- Ti4PdInC2 (P-6m2): MS-B86bl volume 14.1 Å³/atom
- W2OsTe4 (P-1, No. 2), temperature: 300: derived from AMSET without the carriers' screening of phonons (r2SCAN's bands fitted to HSE06's, with spin-orbit coupling), and from the phonons' Boltzmann equation (r2SCAN+rVV10) peak figure of merit with electrons at 600 K for the lattice scaled from 300 K 0.71
- Tl2CuNbS4 (Fddd): r2SCAN+rVV10 shifted to the HSE06 gap refractive index at long wavelengths 2.65, electronic permittivity 7.02, refractive index at 589 nm 2.90, birefringence at long wavelengths 0.176, birefringence at 589 nm 0.231, onset of direct absorption at 1 per μm 2.92 eV
- crystalline Ir3Ti/amorphous Al2O3 stack: r2SCAN with HSE06 band edges (remark: a learned potential made the glass; doubtful) hole barrier 3.696 eV
- Ni(BrO3)2 (nickel bromate) (P2_1, No. 4), temperature: 300: HSE06 share of the heat-carrying phonons' scattering that is by four-phonon collisions at 300 K by the Boltzmann equation in HSE06 43.0 %, free path beyond which half of the heat is carried at 300 K by the Boltzmann equation in HSE06 6.8 nm
- Tc2NaBr8 (P-1, No. 2): r2SCAN+rVV10 energy above hull 41 meV/atom, cohesive energy 3.13 eV/atom, density 4.62 g/cm³
- A-site-ordered spinel Cr4GaCuS8: r2SCAN density 4.04 g/cm³, energy above competing phases -46 meV/atom, cohesive energy 4.16 eV/atom
- Zn4Mg2Sr (I4/mmm, No. 139): r2SCAN elastic constant (C11) 134 GPa, elastic constant (C12) 15.7 GPa, elastic constant (C13) 17.1 GPa, elastic constant (C33) 88.6 GPa, elastic constant (C44) 6.8 GPa, elastic constant (C66) 29.7 GPa
- Ba2SrZn2 (P-3m1): PBEsol phonon-limited resistivity at 300 K 121.7 μΩ cm
- CaRh3B2 (P6/mmm): r2SCAN vibrational free energy (50 K) 51 meV/atom, vibrational free energy (100 K) 49 meV/atom, vibrational free energy (200 K) 37 meV/atom, vibrational free energy (298 K) 16 meV/atom, vibrational free energy (600 K) -87 meV/atom, vibrational free energy (1000 K) -282 meV/atom
- AlGaPAs (P3m1, No. 156): DD-PBE0 calculated smallest direct gap 1.691 eV
- Ni2Mg2Y5 (Cmce, No. 64): r2SCAN mean Bader basin volume (Y) 21.3 Å³, mean Bader basin volume (Mg) 35.3 Å³, mean Bader basin volume (Ni) 26.8 Å³
- La6Ge2AsS3 (C2/m, No. 12): r2SCAN+rVV10 band centre from the Fermi level (filled shells, Ge 4p) -1.13 eV, electrons per atom (filled shells, As 4s) 1.5, band centre from the Fermi level (filled shells, As 4s) -10.27 eV, electrons per atom (filled shells, As 4p) 3.8, band centre from the Fermi level (filled shells, As 4p) -2.31 eV, electrons per atom (filled shells, S 3p) 4.6
- Sn15Ca4Sr (P4/mmm, No. 123): r2SCAN plasma frequency 4.58 eV, rms Fermi velocity 9.04 ×10⁵ m/s, resistivity times mean free path 22.9 ×10⁻¹⁶ Ω m², lowest plasma frequency 4.52 eV, highest plasma frequency 4.62 eV, resistivity times mean free path along best axis 22.5 ×10⁻¹⁶ Ω m²
- Sn2GeSiO8 (P2/m, No. 10), neutral silicon-on-tin antisite defect (SiSn), 48-atom host supercell: PBEsol mean outward shift of the defect site's first shell of neighbours -0.197 Å, largest shift of a host atom 0.226 Å
- NbInNa2O4 (I-42m, No. 121): LDA mean electronic relative permittivity 4.277, long-wavelength refractive index (mean over directions) 2.068, birefringence (extraordinary less ordinary index) -0.062
- Mo3TiS6Te2 (P3m1, No. 156), -1.6% (0001) biaxial strain: HSE06+D3(BJ) calculated band gap 0.00 eV
- CuAlSi2As4 (Pc): Boltzmann equation in the hybrid HSE06 share of the lattice thermal conductivity that is tunnelling between modes at 300 K by the Boltzmann equation in HSE06 1.08 %, ratio of the best direction's lattice thermal conductivity to the worst's at 300 K by the Boltzmann equation in HSE06 1.09, lattice thermal conductivity in its worst direction at 300 K by the Boltzmann equation in HSE06 20.45 W/(m K), mean width of the phonons, as a share of their frequency, at 300 K by the Boltzmann equation in HSE06 0.53 %, mean lattice thermal conductivity in HSE06 at 300 K 21.3 W/(m K)
- Y2Co3Al9 (Cmcm), (110) surface, ending in Al over YCo2Al5: r2SCAN outer atoms move out from slab middle (Al) -0.04 Å
- RhSbTe (P2_13, No. 198): HSE06 calculated band gap 0.75 eV
- C20H24N8O6S6 (P-1, No. 2): r2SCAN+rVV10 shifted to the HSE06 gap refractive index at 589 nm (at 18° from b) 1.49, refractive index at 589 nm (at 21° from a) 2.03, refractive index at 589 nm (at 22° from c) 2.37
- bilayer with HfSeS on top of ZrSeS: r2SCAN+rVV10 binding energy 13.48 meV/Å², spacing 3.307 Å, interface dipole -0.024 eV
- Bi2IrMg8 (C2/m, No. 12): r2SCAN wavelength (dip in reflectance) 690 nm, reflectance (dip in reflectance) 55 %
- bixbyite yttrium oxide, vacancy-zirconium pair (VY–ZrY): HSE06 net spin moment (charge -2) 0 μB